Simulation summary

crystal; space group; functional; result
AlGe14P; #6; r2SCAN; "cell volume 723.2 Å³; number of atoms in the cell 32; volume per atom 22.60 Å³"
AgZnPO4 (silver zinc phosphate); #82; SevenNet-0 (machine-learned potential); cell volume (Z = 2) 207.7 Å³